Calculated properties

Compound; Space group; System; experiment; Method; Remark; Result
HoRh2; Fd-3m; -; -; r²SCAN; -; "plasma energy 3.69 eV; RMS Fermi velocity 4.41 ×10⁵ m/s; product of resistivity and mean free path 16.3 ×10⁻¹⁶ Ω m²"
β-Bi₂Pd; -; -; -; r²SCAN-L; -; formation energy per atom -0.15 eV/atom
CaY₄Si₃O₁₃; No. 173; -; -; r²SCAN; -; "αh 9.88; ⟨ħω_LO⟩ 53 meV"
AgMgF₆; No. 2; -; -; r²SCAN; -; isochoric specific heat capacity (298 K) 0.679 kJ/(kg K)
InGaAs₂; No. 115; neutral vacant gallium site, 32-atom cell, from the pure elements; -; PET-OMat-S (machine-learned potential); -; defect formation enthalpy ΔHf 2.94 eV
KAg2PS4; I-42m; electrons; -; HSE06 + spin-orbit coupling; -; "thermoelectric power (TEP) at 900 K with doping of 1e+18 per cubic centimetre -469 μV K⁻¹; thermoelectric power (TEP) at 900 K with doping of 1e+19 per cubic centimetre -276 μV K⁻¹; thermoelectric power (TEP) at 900 K with doping of 1e+20 per cubic centimetre -116 μV K⁻¹"
B20 RuGe; -; silicon substitutional on germanium, in the growth that favours it most; -; r²SCAN with HSE06 band edges; -; energy of formation for net charge 0 with the electron chemical potential at the VBM 0.11 eV
chalcopyrite copper gallium selenide; No. 122; -1.6% uniaxial strain along [100]; unstrained CuGaSe2 (chalcopyrite, I-42d): band gap = 1.67 eV; DD-RSH-CAM; -; calculated band gap Eg 1.80 eV
TaV₂Cr₄Mo; No. 47; -; -; PBEsol; without LO-TO splitting; highest optical phonon frequency at Γ 325 cm^-1
NiPt₂O₆; No. 162; -; -; HSE06; -; calculated energy gap for one spin direction 3.32 eV
MgTi3N; Pm-3m; -; -; r²SCAN; -; mean atomic volume 14.6 A^3/atom
MnFeCo2Ni8; Fmm2; -; -; BEEF-vdW; -; magnetic moment 1.19 μ_B/atom
amorphous Si77K23 oxide; -; -; -; r²SCAN+rVV10; "a learned potential made the glass; this method failed its lab check; its conductivities tend to be low"; "kAF (T = 100 K) 0.379 W/(m K); kAF (T = 150 K) 0.507 W/(m K); kAF (T = 200 K) 0.597 W/(m K); kAF (T = 250 K) 0.663 W/(m K); kAF (T = 400 K) 0.781 W/(m K); kAF (T = 500 K) 0.825 W/(m K)"
DyPdSb; No. 186; -; -; r²SCAN + spin-orbit coupling; The undoped crystal's own electrons and holes change the coefficient by 10 μV/K or more up to 10²⁰ per cm³ at 300 K, up to 10²⁰ at 600 K and up to 10²⁰ at 900 K, and the second set's often at heavier doping and lower temperature too. Those values, of which some even have their sign reversed, hang on the overlap, and on giving electrons and holes the same relaxation time. In the DFT code and without spin-orbit coupling, HSE06 gives these bands no gap; "intrinsic Seebeck coefficient at 300 K with DOS scattering 113 μV K⁻¹; intrinsic Seebeck coefficient at 600 K with DOS scattering 78 μV K⁻¹; intrinsic Seebeck coefficient at 900 K with DOS scattering 58 μV K⁻¹"
Rb₂U₃O₈(IO₃)₄; No. 2; -; -; r²SCAN shifted to the HSE06 gap; -; "n(0) 1.89; high-frequency dielectric constant 3.58; n(589 nm) 1.94; long-wavelength refractive-index anisotropy 0.147; birefringence (λ = 589 nm) 0.159; Abbe coefficient 28"
NaLi₂TaSe₄; No. 111; -; -; r²SCAN+rVV10; -; "Vzz(Na) -1.02 ×10²¹ V/m²; EFG asymmetry parameter η at the Na site 0.00; abs(CQ) for Na 2.57 MHz; highest Na NQR frequency 1.28 MHz; Vzz(Li) -0.047 ×10²¹ V/m²; EFG asymmetry parameter η at the Li site 0.54"